Computed values

- InGaIrO6 (P-31c): DFT (r2SCAN) entropy of lattice vibrations at 50 K 9.9 J/(mol K), entropy of lattice vibrations at 100 K 38.7 J/(mol K), entropy of lattice vibrations at 200 K 104.4 J/(mol K), entropy of lattice vibrations at 298 K 163.8 J/(mol K), entropy of lattice vibrations at 600 K 297.0 J/(mol K), entropy of lattice vibrations at 1000 K 405.9 J/(mol K)
- Ba4Mn3TiO12 (R-3m): r2SCAN+U entropy of lattice vibrations at 50 K 28 J/(mol K), entropy of lattice vibrations at 100 K 106 J/(mol K), entropy of lattice vibrations at 200 K 272 J/(mol K), entropy of lattice vibrations at 298 K 414 J/(mol K), entropy of lattice vibrations at 600 K 720 J/(mol K), entropy of lattice vibrations at 1000 K 964 J/(mol K)